Simulation summary

compound, space group, method, result
GaAlB2As4, P-42m, DFT (PBEsol), conventional cell volume 143.5 Å³; number of formula units Z 1
IrTe6Cl3, R-3c, rev-vdW-DF2, "conventional cell volume (hexagonal axes, Z = 6) 1752 Å³"
body-centered cubic molybdenum, -, DFT (LDA), conventional cell volume (2 atoms) 30.14 Å³
Hf3SSe5, Cm, PBE+D3(BJ), conventional cell volume 430.2 Å³; number of formula units Z 2
Mg3ZnTe4, I-42m, DFT (r2SCAN), conventional cell volume (16 atoms) 520.3 Å³
ReSeTe, P-3m1, PBE+D3(BJ), conventional cell volume (6 atoms) 127.8 Å³
Mo5Ge3, I4/mcm, PET-OMAD-S (machine-learned potential), conventional cell volume 472.6 Å³; number of atoms in the cell 32; volume per atom 14.77 Å³
AgY6Te3Se2, C2/m, r²SCAN+rVV10, conventional cell volume 643.4 Å³; number of atoms in the cell 24
NdGdO3, Pna21, DFT (r2SCAN), conventional cell volume 308.8 Å³; number of formula units Z 4
AlMoZr, Cmcm, DFT (r2SCAN), conventional cell volume (Z = 8) 430.8 Å³; volume per atom 17.95 Å³
Sc2YLaO6, R32, DFT (PBEsol), "conventional cell volume (hexagonal axes, Z = 3) 380.9 Å³"
Rb2Se3, Cmc21, DFT (PBE), conventional cell volume 707.5 Å³; number of atoms in the cell 20